According to r2SCAN+rVV10 shifted to the HSE06 gap, RbSrSb (space group Pnma, no. 62) has a calculated absorption threshold measured from the band-gap energy of 0.19 eV, an energy at which direct absorption first reaches 10 per micrometre of 2.61 eV, a linear absorption coefficient (direct transitions, 589 nm) of 0.21 per μm and a photovoltaic efficiency limit of a 0.5 μm film from direct optical transitions of 17.3 %.